rock salt BaS, on the r2SCAN+rVV10 structure by r2SCAN with spin-orbit coupling, by independent particles and with the shift to HSE06's gap, where absorption reaches 1 per μm (remark: by direct transitions alone, 0.10 eV above the indirect gap) => computed opt. band gap 3.17 eV [observed: band gap = 3.81 eV (NaCl type, single crystal, 2 K, indirect, X conduction band to Gamma valence band)]